Computed values

Within r2SCAN+rVV10, a P63/mmc MoS2 (0001)/F-43m AlAs (111)A stack, coincidence cell 2 is found to have an interfacial work of separation of 0.356 J/m2, a minimum distance across the interface d_min of 3.19 angstrom and an interfacial dipole of -0.0367 eV.
a P21/c SrBiO3 (011)/P63/mmc ScAl3C3 (0001) stack was studied in r2SCAN+rVV10, where its interfacial work of separation equals 3.20 J/m2 and its minimum distance across the interface d_min equals 1.98 angstrom.